- CuGa5Se8 (P-42m): LDA conventional cell volume 317.9 Å³, number of atoms in the cell 14
- In4Al2P3Sb3 (P3m1): PET-OMat-S (machine-learned potential) conventional cell volume (Z = 1) 350.5 Å³
- Sc4In3N7 (Cm): PET-OMat-S (machine-learned potential) conventional cell volume 341.2 Å³, number of formula units Z 2, volume per atom 12.18 Å³
- AcAgBi2 (P4/nmm): r2SCAN+rVV10 conventional cell volume (8 atoms) 240.0 Å³, volume per atom 30.00 Å³
- BaSrScZr2N5 (Imm2): r2SCAN conventional cell volume 334.0 Å³, number of atoms in the cell 20
- Hf2MnRu3 (R-3m): PBEsol conventional cell volume (hexagonal axes) 277.6 Å³, number of formula units Z 3
- Mn2BiBr (P3m1): LDA conventional cell volume 84.09 Å³, number of atoms in the cell 4, volume per atom 21.02 Å³
- antifluorite Be2Si: r2SCAN+rVV10 conventional cell volume 147.1 Å³, number of atoms in the cell 12